Calculated properties

Task: estimate the HSE06 hybrid DFT result for Ba vacancy in CaAl2Si2-type BaCd2As2 (P-3m1).
Answer: E(0/−1) - E_VBM 0.01 eV, E_CBM - E(0/−1) 0.97 eV, E(−1/−2) - E_VBM 0.05 eV and E_CBM - E(−1/−2) 0.93 eV